Computed values

* γ′-trinickel aluminide [Pm-3m, no. 221]: WC total moment μ_tot 0.40 μB per formula unit
* WFe2Al [Fm-3m, no. 225]: vdW-DF (remark: not the ground state) net magnetic moment 0.89 μB per formula unit
* NdRhO3 [Cmcm, no. 63]: r2SCAN (remark: 4f moments left out) magnetic moment 0.00 μB/formula unit
* ZrTi2Al5 [I4/mmm, no. 139]: r2SCAN magnetic moment per formula unit 0.00 μB
* LuPtAu2 [Pmmn]: r2SCAN magnetic moment per formula unit 0.00 μB
* CuSiO [C222, no. 21]: r2SCAN magnetic moment 0.00 μB/formula unit
* lithium copper vanadate [Imma, no. 74]: revPBE+D3 (remark: in its own antiferromagnetic order) magnetic moment per formula unit 0.00 μB
* AgCuMgSiTe3Se [P1, no. 1]: r2SCAN+rVV10 total spin moment per formula unit 0.00 μB
* Cu2SiO4 [I-42m, no. 121]: r2SCAN+U total magnetic moment 0.00 μB/formula unit
* Ga3Al4SbAs4P2 [Imm2, no. 44]: r2SCAN total magnetic moment per formula unit 0.00 μ_B
* Au3Sn [Pmmn, no. 59]: r2SCAN total magnetic moment 0.00 μB per formula unit
* Ti5Mn4In [P4/mmm, no. 123]: r2SCAN (remark: the magnetic order is undecided) magnetic moment per formula unit 2.11 μB
* Li3Pd2Tl4 [P-3m1]: r2SCAN magnetic moment per formula unit 0.00 μB
* tetragonal rutile vanadium(IV) oxide: optB88-vdW+U magnetic moment 1.00 μB/formula unit
* La2TlCoO6 [P2_1/c, no. 14]: PBE+U magnetic moment 0.00 μB/formula unit
* AgHgTeI [Pmma, no. 51]: HSE06+D3 net moment per formula unit 0.00 μB